First-principles data

| Formula | Symmetry | Theory | Result |
|---|---|---|---|
| γ-TiAl | P4/mmm | PET-OMAD-S (machine-learned potential) | unit cell volume 31.55 Å³; number of formula units Z 1 |
| Cd5S4Se | Imm2 | SevenNet-0+D3(BJ) (machine-learned potential) | unit cell volume 518.2 Å³; number of atoms in the cell 20 |
| InGa₂Al₂N₅ | Cm | PET-MAD-S 1.6 (machine-learned potential) | unit cell volume 234.4 Å³; number of atoms in the cell 20; volume per atom 11.72 Å³ |
| Ni2PdSb6 | P-31m | r2SCAN+rVV10 | unit cell volume 197.1 Å³; number of formula units Z 1 |
| ZrWN₂ | P6̄m2 | PBEsol | unit cell volume (Z = 1) 50.28 Å³ |
| LuHfTe | I4/mmm | r2SCAN+rVV10 | unit cell volume (12 atoms) 277.6 Å³; volume per atom 23.13 Å³ |
| Ru₃Al₂Sn | P3̄m1 | LDA | unit cell volume 83.99 Å³; number of formula units Z 1 |
| RbLiTeO₄ | I4̄ | r2SCAN | unit cell volume (Z = 2) 258.8 Å³ |
| 8H-zinc sulfide | - | SevenNet-l3i5 (machine-learned potential) | unit cell volume (16 atoms) 323.9 Å³ |
| Cd5S2Se3 | I4/mmm | PBEsol | unit cell volume 427.1 Å³; number of formula units Z 2 |
| Y₂NpN₄ | Pbam | r2SCAN | unit cell volume (14 atoms) 196.1 Å³; volume per atom 14.01 Å³ |
| ScAsTe | Pnma | vdW-DF-cx | unit cell volume (Z = 4) 261.2 Å³ |
| MgIn₂ | P3̄m1 | r2SCAN | unit cell volume 72.75 Å³; number of atoms in the cell 3 |
| Sc₄HfTiIn₆ | I4/mmm | PET-OMat-S (machine-learned potential) | unit cell volume 522.8 Å³; number of formula units Z 2 |
| Zr₈C₅ | R3̄m | r2SCAN | unit cell volume (hexagonal axes, Z = 3) 627.5 Å³; volume per atom 16.09 Å³ |
| HfZr2Co2 | P4/mbm | r2SCAN | unit cell volume (Z = 2) 175.1 Å³ |
| WGe | P2₁3 | HSE12 | unit cell volume (Z = 4) 121.4 Å³ |
| Pb2Hf5N4 | P-6m2 | r2SCAN | unit cell volume 177.0 Å³; number of atoms in the cell 11; volume per atom 16.09 Å³ |
| Fe₃TiO₅F₃ | Pm | r2SCAN+U | unit cell volume 129.8 Å³; number of formula units Z 1 |
| NbAu | Cmme | PET-MAD-S 1.6 (machine-learned potential) | unit cell volume 142.8 Å³; number of atoms in the cell 8 |
| scacchite (MnCl2) | R-3m | r2SCAN0 | unit cell volume (hexagonal axes) 217.3 Å³; number of formula units Z 3; volume per atom 24.14 Å³ |
| HgZn₅S₄Te₂ | R3 | HISS | unit cell volume (hexagonal axes) 838.3 Å³; number of atoms in the cell 36; volume per atom 23.29 Å³ |
| YScMgAl | F4̄3m | r2SCAN | unit cell volume (Z = 4) 365.6 Å³; volume per atom 22.85 Å³ |
| Rh₂MoO₆ | P4₂/mnm | r2SCANh | unit cell volume (Z = 2) 191.0 Å³ |
| Ge₂Si₃ | Imm2 | PBE | unit cell volume (20 atoms) 432.9 Å³ |
| TlYCu2F8 | I422 | r2SCAN | unit cell volume (Z = 2) 344.4 Å³ |
| Sc2SnSb | R-3m | r2SCAN | unit cell volume (hexagonal axes, 12 atoms) 305.6 Å³ |
| CrMo2Se4S2 | Pc | r2SCAN+rVV10 | unit cell volume (Z = 2) 349.7 Å³ |
| silver gallium sulfide (AgGaS₂) | P4̄m2 | SevenNet-0+D3(BJ) (machine-learned potential) | unit cell volume (4 atoms) 84.70 Å³ |
| Lu₂C₃Cl₂ | P3̄m1 | r2SCAN+D4 | unit cell volume 131.3 Å³; number of atoms in the cell 7 |
| C₁₂H₂₀N₂O | P2₁ | r2SCAN+rVV10 | unit cell volume (Z = 2) 557.2 Å³; volume per atom 7.960 Å³ |
| CsHg₂InTe₄ | I222 | PBEsol | unit cell volume (Z = 2) 619.7 Å³; volume per atom 38.73 Å³ |